According to HSE06 + spin-orbit coupling, negative charge carriers (e⁻) in Si7C (P-43m, No. 215) has a Seebeck coefficient α for a doping density of 1e+18/cm³ at 300 K of -288 μV/K, a Seebeck coefficient α for a doping density of 1e+19/cm³ at 300 K of -125 μV/K and a Seebeck coefficient α for a doping density of 1e+20/cm³ at 300 K of -36 μV/K. At the LDA level, P on the Te site (site 4 of 5) in Ti3Te5 (P-1, No. 2) (1 out of 20) shows an electronic DOS in a window of about ±0.4 eV centered on the Fermi energy of 0.716 states/eV per atom. According to r2SCAN, at 300 K with vibrations, Ta6Cu8Be15 (Fm-3m, No. 225) has a phonon-corrected volume V at 300 K from the r2SCAN meta-GGA of 10.87 Å³ per atom. According to r2SCAN+rVV10, C8H8O4F2 (P-1) has an electric field gradient Vzz at F of 27.2 ×10²¹ V/m² and an electric field gradient asymmetry η at the fluorine nucleus of 0.22. At the r2SCAN level, Mg16CuAl12 (Cm) shows a g(EF) of 0.30 per eV per atom. At the r2SCAN+rVV10 level, TaOSCl7 (Pnma, No. 62) shows a magnitude of the O quadrupole coupling constant of 8.15 MHz, a position of the highest-frequency peak in the oxygen NQR spectrum of 2.45 MHz, an electric field gradient Vzz at S of -18.5 ×10²¹ V/m², an electric field gradient asymmetry η at the sulfur nucleus of 0.01, a magnitude of the S quadrupole coupling constant of 31.0 MHz and a position of the highest-frequency peak in the sulfur NQR spectrum of 15.5 MHz. According to r2SCAN, Ca2MgZn4ON4(001) (P21/m, No. 11) has a specific surface energy of 0.8 J/m². At the HSE06 level, Ga2Al4O9 (P3c1, No. 158) shows a calculated band gap of 6.5 eV. At the evGW0@r2SCAN level, RbSr2TaO5 (Immm, No. 71) (lattice parameters set to RbBa2TaO5 values) shows a calculated band gap of 4.9 eV. At the HSE06 level, PdNi2Ga (P4/mmm, No. 123) (-1.6% biaxial strain parallel to (110)) (remark: doubtful: it relaxed to a cell whose proportions differ from the given one's by over 8%) shows a net spin moment of 0.3 μ_B/atom. At the r2SCAN level, LiNbF6 (R-3) shows a ΔHf of -3.4 eV/atom. According to r2SCAN+rVV10, Cs2MgU2Se6 (C2/m, No. 12) has a bandgap calculated with spin–orbit coupling (SOC) of 0.06 eV. At the r2SCAN level, Y2IrZn (P21/m, No. 11) (remark: metallic, and in good metals electrons carry most of the heat) shows a Wiedemann–Franz estimate of κe at T = 300 K of 15 W/m-K, a Pugh's ductility index (B/G) of 3.56, a longitudinal elastic wave velocity (vl) of 3.81 km/s, a vt of 1.72 km/s, an average elastic wave velocity vm of 1.94 km/s, a θD of 206 K and a κL,min of 0.51 W/m-K. According to PBEsol+DMFT, MnPb4 (Im-3m, No. 229) has a largest paramagnetic-state d-shell local moment at long times of 3.486 Bohr magnetons and a maximum instantaneous local moment of a d shell of 3.632 Bohr magnetons. At the r2SCAN+rVV10 level, the RuAl(110)/single-layer GaSe junction shows an energy per unit area to separate the interface into unrelaxed slabs of 0.980 J/m², a vertical distance between the monolayer and the surface of 2.537 Å, a contact work function of 4.866 eV and a vacuum level (VL) shift due to the added sheet of -0.558 eV. At the r2SCAN level, Ba2Au3Sn4Ge (P-4m2, No. 115) shows a g(EF) of 0.44 per eV per atom. According to HSE06, NiVBr6 (P-31m) has a maximum magnitude of the atomic-sphere moment μ(Ni) of 1.62 Bohr magnetons and a maximum magnitude of the atomic-sphere moment μ(V) of 1.08 Bohr magnetons. According to r2SCAN+rVV10, C9H10N2OS (P21, No. 4) has an E_hull of 304 meV atom⁻¹, a cohesive energy of 4.72 eV/atom and a ρ of 1.43 g/cm³. At the r2SCAN level, half-Heusler HfRhSb (300 K) shows a phonon frequency below which 50% of the heat is carried of 78 cm-1 and a phonon frequency below which 90% of the heat is carried of 148 cm-1. According to r2SCAN+rVV10 with HSE06 band edges, a Te vacancy defect in PbSnTe2 (R3m, No. 160) (3a site, fractional coordinates 0, 0, 0.77, growth limit where the defect forms most readily) (remark: further charges may be stable) has a formation energy ΔEf with the Fermi level at the center of the bandgap of 1.54 eV. According to MS0, Cs4Ag2PBi (Amm2, No. 38) has a volume of 40 Å³ per atom. According to HSE06, Ti4VSe8 (C2/m, No. 12) has a calculated minimum vertical gap between the valence and conduction bands of 0.20 eV. At the r2SCAN level, ZrOsGe (P-62m, No. 189) shows an imaginary part of the dielectric constant due to interband transitions at 0.5 eV of 22, an imaginary part of the dielectric constant due to interband transitions at 0.75 eV of 35, an imaginary part of the dielectric constant due to interband transitions at 1 eV of 22, an imaginary part of the dielectric constant due to interband transitions at 1.25 eV of 21, an imaginary part of the dielectric constant due to interband transitions at 1.5 eV of 18 and an imaginary part of the dielectric constant due to interband transitions at 2 eV of 18. At the LDA level, Y2Ag2SiGe (P-6m2, No. 187) (superlattice period 1 + 1) shows an electronic DOS in a window of about ±0.4 eV centered on the Fermi energy of 0.401 states/eV per atom. According to r2SCAN with HSE06 band edges, Se on the As site in skutterudite CoAs3 (at the allowed chemical potentials that minimize its formation energy) (remark: further charges may be stable) has a formation energy ΔEf with the Fermi level at the center of the bandgap of 0.79 eV. According to r2SCAN+rVV10, SrCeAsP (R3m, No. 160) has an in-plane electron effective mass m*ab of 35 m_0 and a me* along c of 27 m_0. According to r2SCAN+U+rVV10, MnHCl3 (P-1, No. 2) has an effective mass of electrons along the crystallographic a axis of 0.82 m_0. At the r2SCAN level, MnRuP4 (P2/m, No. 10) (remark: without LO-TO splitting) shows a highest optical phonon frequency at Γ of 477 cm-1. According to r2SCAN, CaAu2In2 (P21/m, No. 11) has a modulus of elasticity in shear of 22.1 GPa, a Young's modulus of elasticity of 59.2 GPa, a Poisson ratio (ν) of 0.34, a ρ of 9.38 g/cm³, a hydrostatic bulk modulus of 57.7 GPa and a universal elastic anisotropy index of 1.1. At the r2SCAN level, Sr4Pd4Si (P42/n) shows an electric field gradient Vzz at Sr of -7.24 ×10²¹ V/m², an electric field gradient asymmetry η at the strontium nucleus of 0.16, a magnitude of the Sr quadrupole coupling constant of 53.4 MHz, a position of the highest-frequency peak in the strontium NQR spectrum of 8.88 MHz, an electric field gradient Vzz at Pd of -8.44 ×10²¹ V/m² and an electric field gradient asymmetry η at the palladium nucleus of 0.61. According to r2SCAN, Bi8Zn16V7SbO48 (P1, No. 1) has a volume of 13 Å³ per atom. According to HSE06, O on the As site in BeAs2 (C2/c, No. 15) (on the 8f position with (x, y, z) = (0.17, 0.06, 0.93)) has a (−/0) thermodynamic transition level above the valence band edge of 0.36 eV, a (−/0) thermodynamic transition level below the conduction band edge of 0.65 eV, a (2−/−) thermodynamic transition level above the valence band edge of 0.88 eV and a (2−/−) thermodynamic transition level below the conduction band edge of 0.13 eV.